When MgCoNiGa intermetallic (F-43m) is calculated with r2SCAN meta-GGA, the energy of formation is -0.19 eV/atom.

We ran HSE06+SOC on p-type carriers in Cu2ZnSiSe4 (I-4) and found that its Seebeck coefficient at 900 K (doping 1e+18 per cm³) is 721 μV/K, its Seebeck coefficient at 900 K (doping 1e+19 per cm³) is 523 μV/K, its Seebeck coefficient at 900 K (doping 1e+20 per cm³) is 329 μV/K and its Seebeck coefficient at 900 K (doping 1e+21 per cm³) is 158 μV/K.

We ran r2SCAN meta-GGA on Cd 3d core-level photoemission in AgCdInS3 (silver cadmium indium sulfide) (Cm) (reference: cadmium, in space group 194) and found that its binding energy from the valence band top is 404.79 eV, its binding energy shift is -0.41 eV, its initial state part of the shift is -1.47 eV and its screening part of the shift is 1.06 eV.

We ran HSE06 hybrid DFT on a pair made of an As-on-Te substitution and an As-on-Te substitution (AsTe–AsTe) in CdTe (cadmium telluride) (remark: shallow levels aren't counted) and found that its highest stable charge is 2 e and its lowest stable charge is -2 e.

We ran r2SCAN meta-GGA on VCoAs (Pnma) and found that its elastic constant (C44) is 106 GPa, its elastic constant (C55) is 114 GPa and its elastic constant (C66) is 120 GPa.

We ran r2SCAN meta-GGA on Hf2GeAs3 (P-4m2) and found that its lattice constant a is 3.690 Å and its lattice constant c is 8.173 Å.

When Ca3ZnSn2 intermetallic (Pnma) is calculated with r2SCAN meta-GGA, the states at Fermi level with spin-orbit coupling is 0.40 per eV per atom.

We ran r2SCAN meta-GGA on RbPbO2 (P-1) and found that its energy above hull is 0.0 meV/atom, its cohesive energy is 3.64 eV/atom, its density is 6.85 g/cm³ and its formation energy with spin-orbit coupling is -1.278 eV/atom.